DFT results

## hexagonal YNbN2 [P6_3/mmc, #194], calculated at 600 K
r²SCAN results
cubic anharmonic force as a percentage of the harmonic force at classical thermal displacements: 14
Γ_4ph as a percentage of Γ_total for heat-carrying phonons: 17
tunnelling contribution as a percentage of thermal conductivity: 0.00